Simulation summary

compound	space group	case	theory	remark	result
Sc5SiTe5	C2/m	(20-1) surface, ending in Sc over 3 Te	r2SCAN+rVV10	-	work function 4.13 eV
SrLaPt₂As₂	P-3m1	-	DFT-r2SCAN	-	volume 23.1 Å³/atom
Sc₂MgN	Cmcm	-	DFT-r2SCAN	-	reflectance (450 nm) 45 %; reflectance (550 nm) 46 %; reflectance (633 nm) 53 %; reflectance (650 nm) 54 %
δ′-SrSiO3	P21/c	electrons	r2SCAN+SOC	-	Seebeck coefficient at 300 K (doping 1e+18 per cm³) -388 μV/K; Seebeck coefficient at 300 K (doping 1e+19 per cm³) -198 μV/K; Seebeck coefficient at 300 K (doping 1e+20 per cm³) -61 μV/K
Na3GdBr3Cl3	R3	-	r2SCAN+rVV10	-	band centre from the valence band top (filled shells, Cl 3p) -1.78 eV
FrPaCl6	R-3m	-	DFT-HSE06	-	calculated band gap 4.18 eV
D024 HfPd₃	-	hole carriers	r2SCAN+SOC	The undoped crystal's own electrons and holes change the coefficient by 10 μV/K or more up to 10²¹ per cm³ at 300 K, up to 10²¹ at 600 K and up to 10²¹ at 900 K, and the second set's often at heavier doping and lower temperature too. Those values hang on the overlap, and on giving electrons and holes the same relaxation time. HSE06 gives these bands no gap	highest power factor over relaxation time (300 K) 0.065 ×10¹⁰ W/(m K² s); highest power factor over relaxation time (600 K) 0.36 ×10¹⁰ W/(m K² s); highest power factor over relaxation time (900 K) 1.3 ×10¹⁰ W/(m K² s)
LaScP₂	P4/mmm	-	HSE12s	-	elastic constant C33 192.8 GPa; elastic constant C44 45.67 GPa; Poisson's ratio (Hill average) 0.226; longitudinal speed of sound in a polycrystal 6.090 km/s; transverse speed of sound in a polycrystal 3.623 km/s; elastic Debye temperature 416.2 K